First-principles data

With DFT (r2SCAN), we obtain for PrRh2Sn4 (space group Pnma) (remark: 4f moments left out) a net magnetization of 0.00 μB/atom.
Calculations on the (110) surface plane of VCo₂Ga (space group No. 225) (slab thickness = 4.0 Å) with DFT-LDA yield a net magnetization of 0.00 μB/atom.
With r2SCAN+U, we obtain for InAl₂TiO₆ (space group No. 176) a net magnetization of 0.00 μB/atom.
Calculations on Mn₂GaB₂ (space group No. 65) with DFT (r2SCAN) yield a net magnetization of 0.00 μB/atom.
With HSE06+D3, we obtain for trisodium phosphide (Na₃P) (space group No. 194) a net magnetization of 0.00 μB/atom.
Calculations on ScSbS₃ (space group No. 62) with r2SCAN+rVV10 yield a net magnetization of 0.00 μB/atom.
Calculations on beta-bismuth tetratitanate with DFT (r2SCAN) yield a net magnetization of 0.00 μB/atom.
With DFT (r2SCAN), we obtain for MnAl₂Si (space group No. 136) a net magnetization of 0.00 μB/atom.
With r2SCAN+U, we obtain for Fr₂NpO₂Br₄ (space group No. 14) a net magnetization of 0.00 μB/atom.
With DFT (r2SCAN), we obtain for ordered Hf₀.₂₅Ti₀.₇₅Zn (space group No. 123) a net magnetization of 0.00 μB/atom.
Calculations on Zr2TiN3 (space group Immm) with DFT (r2SCAN) yield a net magnetization of 0.00 μB/atom.
Calculations on Ra₃Y(BO₃)₃ (space group No. 148) with DFT (r2SCAN) yield a net magnetization of 0.00 μB/atom.
With r2SCAN+U, we obtain for TiTaO₄ (space group No. 65) a net magnetization of 0.00 μB/atom.
Calculations on Nb₁₅CdB₁₆ (space group No. 35) with DFT (r2SCAN) yield a net magnetization of 0.00 μB/atom.
With DFT (r2SCAN), we obtain for La₅Pt (space group No. 8) a net magnetization of 0.03 μB/atom.
With DFT (r2SCAN), we obtain for Mn3Fe3Ga2 (space group Pmmm) a net magnetization of 0.00 μB/atom.
With DFT (r2SCAN), we obtain for Sr₃CuTa₂O₉ (space group No. 12) a net magnetization of 0.00 μB/atom.
With DFT (r2SCAN), we obtain for CuV₃O₈ (space group No. 2) a net magnetization of 0.00 μB/atom.
Calculations on NaGaH4 (space group P21/c) with DFT (r2SCAN) yield a net magnetization of 0.00 μB/atom.
With r2SCANh, we obtain for Zn₂SnS₄ (space group No. 82) a net magnetization of 0.00 μB/atom.
Calculations on Li2EuGeS4 (space group I-42m) (+1.5% biaxial strain in the (100) plane, other dimensions held) with DFT (PBEsol) yield a net magnetization of 0.88 μB/atom.
With r2SCAN+U, we obtain for Cs₂RbCrO₄ (space group No. 5) a net magnetization of 0.12 μB/atom.
With PBEsol+SOC, we obtain for Ba₃FeBi₂O₉ (space group No. 164) (at 6 GPa) a net magnetization of 0.28 μB/atom.
With DFT (r2SCAN), we obtain for V4Fe3Si (space group Fmm2) a net magnetization of 0.06 μB/atom.